Within r2SCAN, In$_{3}$N$_{3}$Nb$_{2}$Ti$_{4}$ (C2/c, monoclinic) is found to have a density of states at the Fermi level of 0.50 per eV per atom. Within r2SCAN, ZrMoMn (Imma) is found to have a density of states at the Fermi level of 0.69 per eV per atom. Within r²SCAN+rVV10, LaPd$_{2}$Sb$_{2}$Sr (P$\bar{3}$m1, trigonal) is found to have a density of states at the Fermi level of 0.26 per eV per atom. YMg2Ag2 (P-3m1) was studied in r2SCAN, where its density of states at the Fermi level equals 0.54 per eV per atom. Within r2SCAN, Tl8Pb (I4/mmm) is found to have a density of states at the Fermi level of 0.42 per eV per atom. Within r2SCAN, Co$_{7}$Ir (Fm$\bar{3}$m, cubic) is found to have a density of states at the Fermi level of 0.68 per eV per atom. Ag$_{5}$SrZn$_{7}$ (Imm2, orthorhombic) was studied in r2SCAN, where its density of states at the Fermi level equals 0.39 per eV per atom. Within r2SCAN, N$_{2}$NiZr$_{4}$ (Cmcm, orthorhombic) is found to have a density of states at the Fermi level of 0.59 per eV per atom. Within r2SCAN, TaNi15Sb4 (P4/mmm) is found to have a density of states at the Fermi level of 0.68 per eV per atom. Within r2SCAN, Hf3Ti2Pt3 (P63/mcm) is found to have a density of states at the Fermi level of 0.66 per eV per atom. Within r2SCAN, Mn2Pd2Au (C2/m) is found to have a density of states at the Fermi level of 0.31 per eV per atom. Within r2SCAN, Al$_{3}$PtTa$_{2}$ (R$\bar{3}$m, rhombohedral) is found to have a density of states at the Fermi level of 0.39 per eV per atom. CaRhPtAl5 (Imm2) was studied in r2SCAN, where its density of states at the Fermi level equals 0.41 per eV per atom. Within r2SCAN, AgAuY (P4/nmm, tetragonal) is found to have a density of states at the Fermi level of 0.33 per eV per atom. LaCu4In8 (I4/mmm) was studied in r2SCAN, where its density of states at the Fermi level equals 0.34 per eV per atom. Within r2SCAN, Cu$_{3}$Y$_{5}$ (P4/mmm, tetragonal) is found to have a density of states at the Fermi level of 0.90 per eV per atom. Within r2SCAN, Ca$_{5}$N$_{2}$Sn$_{3}$Sr$_{2}$ (Cmmm, orthorhombic) is found to have a density of states at the Fermi level of 0.086 per eV per atom. Within r2SCAN, CoCrGeMn (F$\bar{4}$3m, cubic) is found to have a density of states at the Fermi level of 0.37 per eV per atom. Within r²SCAN+U, Ba$_{2}$NiO$_{4}$ (I4/mmm, tetragonal) is found to have a density of states at the Fermi level of 0.48 per eV per atom. Au$_{3}$In$_{2}$Zn$_{2}$ (C2/m, monoclinic) was studied in r2SCAN, where its density of states at the Fermi level equals 0.29 per eV per atom. Within r2SCAN, BaFe$_{2}$P$_{4}$ (I4/mmm, tetragonal) is found to have a density of states at the Fermi level of 0.66 per eV per atom. CaSc$_{2}$ (P4/nmm, tetragonal) was studied in r2SCAN, where its density of states at the Fermi level equals 0.97 per eV per atom. Within r2SCAN, AuPt (R$\bar{3}$m, rhombohedral) is found to have a density of states at the Fermi level of 0.47 per eV per atom. Within r2SCAN, AuCa$_{4}$InPb$_{2}$ (R$\bar{3}$m, rhombohedral) is found to have a density of states at the Fermi level of 0.12 per eV per atom. AlFeIrRu (F$\bar{4}$3m, cubic) was studied in r2SCAN, where its density of states at the Fermi level equals 0.42 per eV per atom. Within r2SCAN, Hf3RhPd2Al3 (P-62m) is found to have a density of states at the Fermi level of 0.62 per eV per atom. HfNbTa$_{14}$ (Cmmm, orthorhombic) was studied in r2SCAN, where its density of states at the Fermi level equals 1.30 per eV per atom. La2IrSi3 (Fmmm) was studied in r2SCAN, where its density of states at the Fermi level equals 0.30 per eV per atom. Within r2SCAN, BaLaMg10 (Pmmm) is found to have a density of states at the Fermi level of 0.55 per eV per atom. Within r2SCAN, AlIr$_{5}$Mg$_{2}$P$_{2}$ (P4/mbm, tetragonal) is found to have a density of states at the Fermi level of 0.26 per eV per atom. Ca$_{4}$PuSe$_{5}$ (I4/mmm, tetragonal) was studied in r²SCAN+rVV10, where its density of states at the Fermi level equals 0.16 per eV per atom. Cl$_{12}$Rh$_{2}$Tl$_{5}$ (C2/m, monoclinic) was studied in r²SCAN+rVV10, where its density of states at the Fermi level equals 0.11 per eV per atom.